Computed values

compound & space group & functional & result \\
\hline
FrTlF$_{3}$ & Fm$\bar{3}$m, No. 225 & r²SCAN & E_above_hull 0.0 meV atom⁻¹; ρ 7.20 g/cm^3; formation energy per atom including spin-orbit coupling -2.389 eV atom⁻¹ \\
C4H6Cl4Cu4N4 & P21/c & r2SCAN+rVV10 & E_above_hull 222 meV atom⁻¹; E$_{coh}$ per atom 4.12 eV atom⁻¹; ρ 3.03 g/cm^3 \\
Ca$_{5}$In$_{2}$P$_{6}$ & Pbam, No. 55 & r²SCAN & E_above_hull 6 meV atom⁻¹; E$_{coh}$ per atom 3.82 eV atom⁻¹; ρ 3.36 g/cm^3 \\
MgNb4O10 & P1 & r²SCAN & E_above_hull 73 meV atom⁻¹; E$_{coh}$ per atom 6.56 eV atom⁻¹; ρ 5.21 g/cm^3 \\